DFT results

Calculations on RbTi2N3 (space group P-3m1) with r2SCAN meta-GGA yield a decomposition energy (negative if stable) of 14 meV atom⁻¹.
Calculations on KPt2P (space group P4/nmm) with r2SCAN meta-GGA yield a decomposition energy (negative if stable) of -48 meV atom⁻¹.
With r²SCAN+rVV10, we obtain for LiClO4·H2O (space group P1) a decomposition energy (negative if stable) of 58 meV atom⁻¹.
Calculations on CaAlSiN3 (CASN) (space group Cm) with r2SCAN meta-GGA yield a decomposition energy (negative if stable) of 30 meV atom⁻¹.
With r²SCAN+rVV10, we obtain for RbTiCl3 (space group P63/mmc) a decomposition energy (negative if stable) of -37 meV atom⁻¹.
With r2SCAN meta-GGA, we obtain for NaCaAlH6 (space group F-43m) a decomposition energy (negative if stable) of 20 meV atom⁻¹.
With r2SCAN meta-GGA, we obtain for Cu2(AsO4)F (space group C2/c) a decomposition energy (negative if stable) of 22 meV atom⁻¹.
With r2SCAN meta-GGA, we obtain for IrSbS (space group Pmn21) a decomposition energy (negative if stable) of 31 meV atom⁻¹.
With r2SCAN meta-GGA, we obtain for VTc (space group Pm-3m) a decomposition energy (negative if stable) of -96 meV atom⁻¹ and a DOS at EF of 0.32 per eV per atom.
Calculations on Cs2P4O11 (space group P1) with r2SCAN meta-GGA yield a decomposition energy (negative if stable) of -15 meV atom⁻¹.
Calculations on Sb2Te2S (space group Pm) with r²SCAN+rVV10 yield a decomposition energy (negative if stable) of 28 meV atom⁻¹.
Calculations on AgTe2 (space group Pa-3) with r2SCAN meta-GGA yield a decomposition energy (negative if stable) of 16 meV atom⁻¹ and a DOS at EF of 0.59 per eV per atom.
Calculations on K2La3Te4 (space group P-3m1) with r²SCAN+rVV10 yield a decomposition energy (negative if stable) of 49 meV atom⁻¹ and a DOS at EF of 0.52 per eV per atom.
Calculations on KTiMnH7 (space group C2/m) with GGA-PBE yield a decomposition energy (negative if stable) of 14 meV atom⁻¹.
With r²SCAN+rVV10, we obtain for Cs2SrHgSb2 (space group Pmc21) a decomposition energy (negative if stable) of 35 meV atom⁻¹.
With r2SCAN meta-GGA, we obtain for Mn2Pt5Zn (space group P4mm) a decomposition energy (negative if stable) of 63 meV atom⁻¹ and a DOS at EF of 0.32 per eV per atom.
Calculations on GePoO4 (space group I41/a) with r2SCAN meta-GGA yield a decomposition energy (negative if stable) of 13 meV atom⁻¹.
Calculations on Sr2FeO4 (space group Cmce) with r²SCAN+U yield a decomposition energy (negative if stable) of -24 meV atom⁻¹.
Calculations on LiBC (lithium borocarbide) (space group P-6m2) with r2SCAN meta-GGA yield a decomposition energy (negative if stable) of 18 meV atom⁻¹ and a DOS at EF of 0.038 per eV per atom.
Calculations on BaBe2S3 (space group Cmcm) with r2SCAN meta-GGA yield a decomposition energy (negative if stable) of 14 meV atom⁻¹.
With r2SCAN meta-GGA, we obtain for Li2MnO2 (space group P42/nmc) a decomposition energy (negative if stable) of 24 meV atom⁻¹.
Calculations on BaPd4Ge4 (space group I422) with r2SCAN meta-GGA yield a decomposition energy (negative if stable) of 47 meV atom⁻¹ and a DOS at EF of 0.26 per eV per atom.
Calculations on Na2PbCl6 (sodium hexachloroplumbate) (space group P312) with r²SCAN+rVV10 yield a decomposition energy (negative if stable) of 37 meV atom⁻¹.
With r²SCAN+U+rVV10, we obtain for CrVCl4 (space group C2/c) a decomposition energy (negative if stable) of 61 meV atom⁻¹.
Calculations on NaMg2PCl2 (space group P-3m1) with r²SCAN+rVV10 yield a decomposition energy (negative if stable) of 25 meV atom⁻¹.
Calculations on BaZnO2 (barium zincate) (space group P3121) with r2SCAN meta-GGA yield a decomposition energy (negative if stable) of -11 meV atom⁻¹.
Calculations on YHBr (space group R-3m) with r²SCAN+rVV10 yield a decomposition energy (negative if stable) of -53 meV atom⁻¹ and a DOS at EF of 0.15 per eV per atom.
With r2SCAN meta-GGA, we obtain for Ba3YSb2O9 (space group Immm) a decomposition energy (negative if stable) of 21 meV atom⁻¹.